| crystal | symmetry | theory | unit cell volume (Z = 1) [Å³] | volume per atom [Å³] |
|---|---|---|---|---|
| B2 BePd | Pm$\bar{3}$m | MACE-MPA-0 (machine-learned potential) | 22.67 | 11.33 |